We ran r2SCAN on Co₅Pd (Cmmm, No. 65) and found that its magnetic moment is 1.63 Bohr magnetons per atom.
When Al2Mo3O12 (R-3c) is calculated with r2SCAN, the magnetic moment is 0.00 Bohr magnetons per atom.